Simulation summary

Within r2SCAN+rVV10, Co10Pt5Ni (Pm) (remark: another spin order may be lower) is found to have a total magnetization per formula unit of 22.14 μB.

Within r2SCAN+U, Mg2Mn3O8 (No. 186) is found to have a total magnetization per formula unit of 9.00 μB.

Within LDA, MnFe2CoPt2 (P4mm) (remark: doubtful; another spin order may be lower) is found to have a total magnetization per formula unit of 4.93 μB.

FeCoNi2 (No. 123) was studied in vdW-DF-cx, where its total magnetization per formula unit equals 5.52 μB.

Within LDA, CrMnTe2 (No. 123) (remark: another spin order may be lower) is found to have a total magnetization per formula unit of 7.78 μB.

PdNi2 (No. 164) was studied in PBE, where its total magnetization per formula unit equals 1.68 μB.

Na2CuF4 (No. 14) was studied in LDA, where its total magnetization per formula unit equals 1.00 μB.

UPt3 (P63/mmc) was studied in rVV10, where its total magnetization per formula unit equals 1.70 μB.